Q: What does r2SCAN meta-GGA give for V4Sn2CN (P-3m1)?
A: The magnitude of the N quadrupole coupling constant is 0.140 MHz and the maximum nitrogen nuclear quadrupole resonance (NQR) frequency is 0.105 MHz.